Sn3Mg4Ba2Ge (space group P-4m2); DFT-r2SCAN; ρλ product along the least favorable axis: 599 ×10⁻¹⁶ Ω m²